Calculated properties

With r2SCAN+rVV10, we obtain for BaTl2Te2 [R-3m] an electron occupation of the 6s subshell per thallium atom of 1.7, a centre of gravity of the occupied Tl 6s states with respect to the top of the valence band of -5.19 eV, an electron occupation of the 6p subshell per thallium atom of 1.3, an electron occupation of the 5p subshell per barium atom of 6.0, a centre of gravity of the occupied Ba 5p states with respect to the top of the valence band of -13.33 eV and an electron occupation of the 5s subshell per tellurium atom of 1.8.
Calculations on the (100) surface of Sr3PdCu [P21/m] (14.1 Å film) with N12 (remark: doubtful: it includes the strain energy of another functional's geometry) yield a surface formation energy of 0.51 J/m^2.